crystal & space group & functional & magnetic moment per atom [Bohr magnetons per atom] \\
\hline
FrLiAm$_2$O$_4$ & Cmcm, orthorhombic & r²SCAN & 1.50 \\
AcNiRhO$_6$ & P312, trigonal & r²SCAN+U & 0.00 \\
Y$_4$ZrCo$_5$ & P4/mmm, tetragonal & r²SCAN & 0.00 \\
γ-pentaniobium trisilicide & - & r²SCAN & 0.00 \\
MgTaCo$_4$Ga$_2$ & P4/mmm, tetragonal & revTPSS & 0.16 \\
KCu$_2$BS$_3$ & Pnma, orthorhombic & HSE06+D3 & 0.00 \\
CdGe$_2$Se$_2$ & P$\bar{3}$m1, trigonal & r²SCAN+rVV10 & 0.00 \\
BaSrCu2S3 & P21 & r²SCAN & 0.00 \\